| Formula | Space group | Functional | Cell volume [Å³] | Number of formula units Z |
|---|---|---|---|---|
| TiPt<sub>2</sub>S<sub>2</sub>Se<sub>4</sub> | P3m1 | r2SCAN+D3(BJ) | 189.0 | 1 |